Calculated properties

| Crystal | Symmetry | Method | Remark | Result |
|---|---|---|---|---|
| BaGe2Se5 | Fd-3m | r²SCAN+rVV10 | - | volume of the unit cell (128 atoms) 3831 Å³; volume per atom 29.93 Å³ |
| orthorhombic Hf2SnGeO8 | Immm, No. 71 | MACE-MPA-0 (machine-learned potential) | - | volume of the unit cell 286.6 Å³; number of formula units Z 2; volume per atom 11.94 Å³ |
| rhombohedral Al3VO6 | R-3, No. 148 | r²SCAN+U | - | volume of the unit cell (hexagonal axes) 536.4 Å³; number of atoms in the cell 60 |
| FeOCl | Pmmn | r²SCAN | - | volume of the unit cell (Z = 2) 101.3 Å³ |
| wurtzite-stannite MgCu2SiS4 | - | TM | doubtful: the cell may not be fully relaxed | volume of the unit cell 293.8 Å³; number of formula units Z 2; volume per atom 18.36 Å³ |
| hexagonal YSc5Ga3 | P6_3/mcm, No. 193 | r²SCAN | - | volume of the unit cell (Z = 2) 382.3 Å³; volume per atom 21.24 Å³ |
| monoclinic Rb4ZnHgCl8 | Pm, No. 6 | PBEsol | - | volume of the unit cell 445.5 Å³; number of formula units Z 1; volume per atom 31.82 Å³ |
| orthorhombic Y3FeB7 | Cmcm, No. 63 | CHGNet 0.3.0 (machine-learned potential) | - | volume of the unit cell 501.4 Å³; number of formula units Z 4; volume per atom 11.40 Å³ |
| CsAsF6 | R-3 | HSE06 | - | volume of the unit cell (hexagonal axes) 445.9 Å³; number of atoms in the cell 24 |
| cubic K2BiRuO6 | Fm-3m, No. 225 | PBEsol | - | volume of the unit cell 583.1 Å³; number of formula units Z 4 |
| HfN | P63/mmc | CHGNet 0.3.0 (machine-learned potential) | - | volume of the unit cell 48.18 Å³; number of atoms in the cell 4 |
| α-CoI2 | - | AM05 | it relaxed far from the starting structure | volume of the unit cell 140.2 Å³; number of atoms in the cell 3 |